Calculated properties

HSE06 predicts that SrBa3N2F2 [Cm, No. 8] has a computed min. direct gap of 2.17 eV and a computed band gap with SOC of 2.15 eV.
r2SCAN predicts that NbMnNi6 [P4/mmm] has a ⟨ε2^inter⟩ (800–2500 nm) of 49.
r²SCAN+rVV10 shifted to the HSE06 gap gives AlLiP2Se6 [C2, No. 5] a refractive index n for 589 nm light polarised normal to (001) of 2.43, a refractive index n along [100] at λ = 589 nm of 3.02 and an index of refraction along b at a wavelength of 589 nm of 3.02.
r²SCAN with HSE06 band edges gives the point defect V_O in ZnO (zinc oxide) [F-43m, No. 216] (at the allowed chemical potentials that minimize its formation energy) (remark: further charges may be stable) an energy of formation for net charge +2 with the electron chemical potential at the VBM of -2.10 eV, an energy of formation for net charge +1 with the electron chemical potential at the VBM of -0.44 eV and an energy of formation for net charge 0 with the electron chemical potential at the VBM of 0.85 eV.
r²SCAN+U gives NbCoLaBaO6 [P1, No. 1] a volume of 13 Å3/atom.
r2SCAN gives Sc2NbRh5 [Pbam] a wavelength of the dip in reflectivity of 390 nm and a dip reflectance of 48 %.
r2SCAN gives the point defect Pd_In in epsilon-In2S3 (25% Pd-doped) a unit cell dimension a of 6.492 Å, a length of lattice vector c of 17.39 Å, a mean distance between the dopant and its 6 nearest neighbours of 2.453 Å and a relative variation of the volume per atom of -5.202 %.
r²SCAN+rVV10 gives an orthorhombic antimony trisulfide (100)/rhombohedral Bi2GeTe4(0001) stack a work of separation of 0.23 J m⁻², a closest atomic contact across the interface of 3.58 Å and an interface dipole potential step ΔV of 0.06 eV.
r2SCAN predicts that Sr2Ag3In4Ga [P-4m2] has a main component Vzz of the EFG tensor at Sr of 2.33 ×10²¹ V/m², an EFG asymmetry parameter η at the Sr site of 0.52, a magnitude of CQ(Sr) of 17.2 MHz, a max. NQR freq. (Sr) of 2.80 MHz, a main component Vzz of the EFG tensor at Ga of -3.25 ×10²¹ V/m² and an EFG asymmetry parameter η at the Ga site of 0.00.
r2SCAN predicts that LiInGe2O6 [C2/c] has a me* of 0.36 m_0.
r2SCAN predicts that TlLi2AsS4 [I-42m, No. 121] has an energy above hull (E_hull) of 5 meV atom⁻¹, a cohesive energy of 3.25 eV per atom, a mass per unit volume of 3.86 g cm⁻³ and a formation energy per atom including spin-orbit coupling of -0.741 eV per atom.
r2SCAN gives the Sr-Mg-Zn compound Sr5MgZn2 [I4/mcm, No. 140] a ratio of bulk modulus to shear modulus of 3.13, a longitudinal sound velocity of 2.93 km s⁻¹, a shear sound velocity of 1.39 km s⁻¹, a mean sound speed of 1.56 km s⁻¹, a Debye temperature θD of 137 K and a theoretical minimum κL of 0.28 W/mK.
r²SCAN+rVV10 predicts that C16H14CuO6 [P2_1/c, No. 14] has a m*h,∥c of 6.8 m_0 and a hole effective mass along [010] of 22 m_0.
r²SCAN+rVV10 gives the (11-20) face of Li-Zn-In-Bi compound LiZnIn3Bi4 [R3m, No. 160] an E_surf of 0.5 J m⁻².
r2SCAN predicts that Gd3GaO6 (gadolinium gallium oxide) [Cmc2_1, No. 36] has an average vibrational frequency of the gadolinium atoms of 140 cm^-1, an average vibrational frequency of the gallium atoms of 250 cm^-1 and an average vibrational frequency of the oxygen atoms of 411 cm^-1.
r²SCAN with spin–orbit coupling predicts that free carriers (electrons) in CaMg2ZnF8 (calcium magnesium zinc fluoride) [Cmmm, No. 65] has a S (600 K, doping 1e+18 cm⁻³) of -509 μV K⁻¹, a S (600 K, doping 1e+19 cm⁻³) of -313 μV K⁻¹ and a S (600 K, doping 1e+20 cm⁻³) of -135 μV K⁻¹.
r²SCAN+rVV10 gives the 119Sn Mössbauer resonance in TlLaSn2Cl8 (thallium lanthanum tin chloride) [P-1, No. 2] a δ(Sn) relative to CaSnO3 or SnO2 of 3.92 mm/s, a QS(Sn) of 1.20 mm/s, a main component Vzz of the EFG tensor at Sn of -14.4 ×10²¹ V/m² and an EFG asymmetry parameter η at the Sn site of 0.15.
r2SCAN gives Mn2Sr2O4Se [Pnma, No. 62] an average vibrational frequency of the strontium atoms of 131 cm^-1, an average vibrational frequency of the manganese atoms of 266 cm^-1, an average vibrational frequency of the oxygen atoms of 435 cm^-1 and an average vibrational frequency of the selenium atoms of 108 cm^-1.
r²SCAN+U gives quadruple perovskite Mn4Cu3CaO12 [Im-3, No. 204] a nearest-neighbour Mn–O distance of 1.90 Å, a nearest-neighbour Cu–O distance of 1.95 Å and a nearest-neighbour Ca–O distance of 2.54 Å.
r²SCAN+rVV10 gives B3N2As [R32] (-2.25% biaxial strain in the (0001) plane, other dimensions held) an energy difference ΔE with respect to the unstrained lattice of 17.12 meV atom⁻¹ and a mean in-plane stress σ∥ (positive = tensile) of -9.708 GPa.
vdW-DF2 gives InSe (indium selenide) [C2/m, No. 12] (uniaxial strain ε = -1.5% along [001]) a minimum optical phonon frequency ω_min at the Γ point (imaginary modes negative) of 51.21 cm^-1.
r2SCAN predicts that Ni5SiSb [P4/mmm] has a formation enthalpy of -0.3 eV per atom.
r2SCAN predicts that the V-Cr-Ir compound V3CrIr4 [Cmmm, No. 65] has a wavelength of the dip in reflectivity of 660 nm and a dip reflectance of 59 %.
PBEsol gives TiHf2Te3H6 [Cm, No. 8] a minimum optical phonon frequency ω_min at the Γ point (imaginary modes negative) of 106.0 cm^-1.
r2SCAN gives the Ba-In-Sn compound Ba2In2Sn [C2/m, No. 12] a bare Drude plasma energy of 2.07 eV, a lowest principal unscreened plasma frequency of 1.06 eV, a lowest bulk plasmon energy of 9.95 eV, a solar-weighted absorptance of an optically thick sample of 53 %, a visible light transmittance of a 10 nm film of 31 % and a width of the hyperbolic frequency range of 0.16 eV.
HISS predicts that MnMoO4 (manganese molybdenum oxide) [C2/c, No. 15] (remark: not the ground state) has a computed band-gap energy of 2.7 eV.
rSCAN gives the Ca-Al-Bi compound CaAl2Bi2 [R-3m, No. 166] (remark: doubtful: it includes the strain energy of another functional's geometry) a formation enthalpy of -0.3 eV per atom.
r2SCAN predicts that the Ca-Ir-Zn compound CaIr2Zn3 [P6/mmm, No. 191] has a volume of 17 Å3/atom.
r²SCAN with HSE06 band edges gives the point defect Mg_Ge in chalcopyrite MgGeAs2 (at the allowed chemical potentials that minimize its formation energy) (remark: further charges may be stable) an energy of defect formation with the Fermi level at the gap centre of 1.30 eV.
r2SCAN gives YbYAl6B8O24 [R32, No. 155] a basal-plane hole effective mass of 34 m_0.
r2SCAN predicts that the (010) face of AlOF [Pnma, No. 62] has a valence band maximum below the vacuum level of 7.9 eV.
r2SCAN predicts that K2SmMoO8P [Ibca, No. 73] (for T = 300 K) has a median speed of heat-carrying phonons of 1.4 km s⁻¹.